DFT results

At the r2SCAN level, cubic Sc<sub>4</sub>MnRh<sub>6</sub>Si<sub>6</sub> [Im-3m] shows a magnetic moment of 0.00 μB per formula unit.
According to r2SCAN+rVV10, monoclinic Ta<sub>3</sub>MoS<sub>8</sub> [Cm] has a magnetic moment of 0.00 μB per formula unit.
At the r2SCAN level, cubic Na<sub>3</sub>In<sub>2</sub>V<sub>3</sub>O<sub>12</sub> [Ia-3d] shows a magnetic moment of 0.00 μB per formula unit.
According to r2SCAN+U, Ba2Fe3O8Sm [#123] (remark: 4f moments left out) has a magnetic moment of 0.00 μB per formula unit.
According to r2SCAN+D3, alpha-SbBr<sub>3</sub> has a magnetic moment of 0.00 μB per formula unit.
At the r2SCAN level, normal spinel MgIn<sub>2</sub>S<sub>4</sub> shows a magnetic moment of 0.00 μB per formula unit.
According to PBEsol, cubic perovskite LaMnO<sub>3</sub> has a magnetic moment of 3.52 μB per formula unit.
At the LDA level, Nb3MnFe2 [P4/mmm] (remark: another spin order may be lower) shows a magnetic moment of 1.73 μB per formula unit.
According to HSE06, 312 MAX phase Ti<sub>3</sub>GeC<sub>2</sub> has a magnetic moment of 0.00 μB per formula unit.
According to PBEsol, orthorhombic Li<sub>3</sub>IrO<sub>4</sub> [Cmmm] (remark: not the ground state) has a magnetic moment of 1.87 μB per formula unit.
At the r2SCAN+rVV10 level, orthorhombic IrAsO<sub>5</sub> [P2<sub>1</sub>2<sub>1</sub>2] (remark: the magnetic order is undecided) shows a magnetic moment of 0.30 μB per formula unit.
At the r2SCAN level, orthorhombic Fr<sub>3</sub>WAsSe<sub>3</sub> [Pnma] shows a magnetic moment of 0.00 μB per formula unit.
According to r2SCAN+rVV10, tetragonal ZnV<sub>2</sub>OTe<sub>2</sub> [I-4m2] has a magnetic moment of 0.00 μB per formula unit.
According to r2SCAN, hexagonal Zr<sub>2</sub>N<sub>2</sub>Se [P6<sub>3</sub>/mmc] has a magnetic moment of 0.00 μB per formula unit.
At the PBEsol level, tetragonal Zr<sub>2</sub>Al [I4/mmm] shows a magnetic moment of 0.00 μB per formula unit.
At the r2SCAN level, hexagonal HgAlO<sub>2</sub> [P6<sub>3</sub>/mmc] (remark: the magnetic order is undecided) shows a magnetic moment of 0.23 μB per formula unit.